Computed values

Within r2SCAN+rVV10, trigonal Pt2NiAgAl6 (space group #156) is found to have a cell volume of 155.9 Å³ and a number of formula units Z of 1.